First-principles data

[DFT (r2SCAN)] Sc3Ni2Zn3 (P-62m, No. 189): ρ × λ (worst axis) = 20.2 ×10⁻¹⁶ Ω m²
[r²SCAN+rVV10 with HSE06 band edges] monoclinic BeP2 (11-1)/cubic HfO2 (111): valence band offset (BeP2 relative to HfO2) = 3.11 eV, conduction band offset (BeP2 relative to HfO2) = -0.78 eV